Computed values

Sn2Mn3Zr3 [P-6m2]
functional: revTPSS
remark: another spin order may be lower
net moment per formula unit: 9.99 μB

Sn2FeNaO6 [C2/c]
functional: r²SCAN
remark: not the ground state
total spin moment per formula unit: 5.0 μB

AuNi6Ge2 [P-3m1]
functional: r²SCAN
remark: the magnetic order is undecided
magnetic moment per formula unit: 0.65 μB

Ir6Ba7O19 [C2/m]
functional: r²SCAN
net magnetic moment: 0.00 μB/formula unit